| Crystal | Symmetry | Case | Method | Result |
|---|---|---|---|---|
| inverse Heusler Fe2CoSi | F-43m | j: 0.3, double counting: fixed, bands: r2scan, kelvin: 600 | r2SCAN+DMFT at 600 K with J = 0.3 eV and a fixed double counting | resistivity's change with a tenth of the assumed scattering rate 30 %; paramagnet's electronic thermal conductivity at 600 K by DMFT 12.4 W/(m K) |
| μ-Nb6Fe7 | R-3m | - | r2SCAN+DMFT at 600 K with a fixed double counting | resistivity's change with a tenth of the assumed scattering rate 32 %; paramagnet's electronic thermal conductivity at 600 K by DMFT 18.7 W/(m K) |
| Co<sub>2</sub>CrGa | Fm-3m, cubic | j: 0.88, double counting: fixed, bands: r2scan, kelvin: 600 | r2SCAN+DMFT at 600 K with J = 0.88 eV and a fixed double counting | resistivity's change with a tenth of the assumed scattering rate 3 %; paramagnet's power factor at 600 K by DMFT 1.9 μW/(cm K²); paramagnet's electronic thermal conductivity at 600 K by DMFT 7.2 W/(m K) |
| Hf<sub>2</sub>Mn<sub>3</sub>Ge | P6<sub>3</sub>/mmc, hexagonal | j: 0.6, double counting: fixed, bands: r2scan, kelvin: 600 | r2SCAN+DMFT at 600 K with J = 0.6 eV and a fixed double counting | resistivity's change with a tenth of the assumed scattering rate 42 %; paramagnet's electronic thermal conductivity at 600 K by DMFT 13.5 W/(m K) |